Calculated properties

compound	space group	system	theory	remark	result	experiment
MgS	P42/mnm	-	DFT (r2SCAN)	-	distance to the convex hull 51 meV/atom; cohesive energy 3.96 eV per atom; mass per unit volume 1.98 g/cm³	MgS (Fm-3m): cohesive energy 4 eV per atom (from formation heats); MgS (cubic, Fm-3m): density 2.68 g/cm³ (theoretical density)
RhAu$_{2}$Bi$_{8}$	C2/m, No. 12	-	r2SCAN+rVV10	-	450 nm reflectance 64 %; 550 nm reflectance 63 %; 633 nm reflectance 63 %; 650 nm reflectance 63 %	-
Ca$_{2}$Bi$_{4}$Sb	I4/mmm, No. 139	-	r2SCAN+rVV10	-	average volume of calcium atoms by Bader partitioning 15.6 Å³; average volume of bismuth atoms by Bader partitioning 39.6 Å³; average volume of antimony atoms by Bader partitioning 32.7 Å³	-
La$_{17}$Al$_{4}$V$_{9}$N$_{33}$	F$\bar{4}$3m, No. 216	-	DFT (r2SCAN)	-	nearest-neighbour V–N distance 1.73 Å; nearest-neighbour Al–N distance 1.88 Å; nearest-neighbour La–N distance 2.56 Å	-
La$_{4}$Sb$_{2}$Te	I$\bar{4}$2d, No. 122	-	r2SCAN+rVV10	-	bulk modulus B 61 GPa	-
Ti8Ir7Al15	Imm2	-	DFT (r2SCAN)	-	average volume of titanium atoms by Bader partitioning 10.9 Å³; average volume of iridium atoms by Bader partitioning 34.8 Å³; average volume of aluminum atoms by Bader partitioning 8.0 Å³	-
Cs$_{3}$Sm$_{2}$TbS$_{6}$	C2/m, No. 12	-	r2SCAN+rVV10	-	electron DOS effective mass 1.2 mₑ; conduction band effective density of states N$_{c}$ at 300 K 3.3e+19 cm⁻³; E$_{CB2}$ − E$_{CB1}$ 0.55 eV; effective mass of holes 1.0 mₑ; density of states effective mass of holes 1.9 mₑ; 300 K effective density of valence-band states N$_{V}$ 6.6e+19 cm⁻³	-
Hf$_{3}$ScAg$_{4}$	I4mm, No. 107	-	MACE-MPA-0 (machine-learned potential)	without LO-TO splitting	highest Γ-point phonon frequency 217 1/cm	-
Bi$_{6}$RuO$_{12}$	P$\bar{1}$, No. 2	-	DFT (r2SCAN)	-	mass per unit volume 9.02 g/cm³; E$_{hull}$ (compound itself excluded from the hull) 25 meV/atom; cohesive energy 4.06 eV per atom; total density of states (TDOS) at E$_{F}$ 0.17 per eV per atom	-
amorphous Al52Y48 oxide	-	-	r2SCAN+rVV10	a learned potential made the glass	mass density ρ$_{m}$ 4.214 g/cm³; Young's modulus (Y) 125.922 GPa; ⟨CN_cation⟩ 5.342; mean bond distance 2.090 Å; formation energy E$_{f}$ -3.540 eV per atom	-
(10$\bar{1}$4) calcite-type ferric borate surface	-	-	DFT (r2SCAN)	-	specific surface energy 0.80 J m⁻²	-
InGaO$_{3}$	P6$_{1}$, No. 169	-1% uniaxial strain along [0001]	DFT (r2SCAN)	-	E$_{strain}$ 0.396 meV/atom; applied uniaxial stress (σ > 0 for tension) -0.794 GPa	-